Simulation summary

- corundum (Al2O3), La–La complex (La_{Al}–La_{Al}): HSE06 (remark: shallow levels aren't counted) upper limit of the stable charge-state range 2 e, lowest charge at which the defect is stable -1 e
- sinoite (Si2N2O), C–C complex (C_{N}–C_{N}): HSE06 (remark: shallow levels aren't counted) upper limit of the stable charge-state range 2 e, lowest charge at which the defect is stable -2 e
- beta-Ga2O3, O–Ti complex (O_{i}–Ti_{Ga}): HSE06 (remark: shallow levels aren't counted) upper limit of the stable charge-state range 2 e, lowest charge at which the defect is stable -1 e
- o-HfO2 (space group Pca2_1, no. 29), Zr on the Hf site: HSE06 (remark: shallow levels aren't counted) upper limit of the stable charge-state range 0 e, lowest charge at which the defect is stable -1 e